Task: estimate the r2SCANh result for AgLi2Sb [#63].
Answer: unit-cell volume 330.7 Å³, number of atoms in the cell 16 and volume per atom 20.67 Å³

Task: estimate the r²SCAN result for AgPd3Mg4 [#166].
Answer: unit-cell volume (hexagonal axes, 24 atoms) 390.2 Å³

Task: estimate the GGA-PBEsol result for AlLaSiO [#186].
Answer: unit-cell volume (8 atoms) 154.4 Å³

Task: estimate the r²SCAN result for CrW2NbN2 [#99].
Answer: unit-cell volume (6 atoms) 69.25 Å³

Q: What does MACE-MPA-0+D3(BJ) (machine-learned potential) give for PbZnO2 [P21/m]?
A: The unit-cell volume is 132.4 Å³, the number of atoms in the cell is 8 and the volume per atom is 16.55 Å³.

Task: estimate the GGA-PBE result for AlAg6Sb [#25].
Answer: unit-cell volume 149.9 Å³ and number of formula units Z 1

Task: estimate the GGA-PBEsol result for Pb4Ge5C [#160].
Answer: unit-cell volume (hexagonal axes) 828.0 Å³ and number of formula units Z 3

Task: estimate the GGA-PBEsol result for In2AlBAs4 [Amm2].
Answer: unit-cell volume 363.5 Å³, number of atoms in the cell 16 and volume per atom 22.72 Å³